With PBEsol+DMFT, we obtain for Fe3Co5 (space group I4/mmm) a Sommerfeld coefficient of 109.28 mJ/(mol K²).